First-principles data

r2SCAN predicts that YNiRhGa2 in P4/nmm has a spectral width of the hyperbolic regime of 0.00 eV and an average imaginary part of the interband relative permittivity (800–2500 nm) of 35.